At the r²SCAN level, Ta4Ir2N (Fd-3m) shows a reflectivity at 450 nm of 46 %, a reflectivity at 550 nm of 53 %, a reflectivity at 633 nm of 58 % and a reflectivity at 650 nm of 60 %.

At the r²SCAN level, tetragonal CuMg2Rh5Si2 (P4/mbm) shows a reflectivity at 450 nm of 46 %, a reflectivity at 550 nm of 49 %, a reflectivity at 633 nm of 52 % and a reflectivity at 650 nm of 54 %.

At the r²SCAN level, NaSn5 (P-421m) shows a reflectivity at 450 nm of 57 %, a reflectivity at 550 nm of 54 %, a reflectivity at 633 nm of 53 % and a reflectivity at 650 nm of 53 %.

At the r²SCAN level, tetragonal CuPt3Sn4Y2 (P-4m2) shows a reflectivity at 450 nm of 44 %, a reflectivity at 550 nm of 46 %, a reflectivity at 633 nm of 47 % and a reflectivity at 650 nm of 47 %.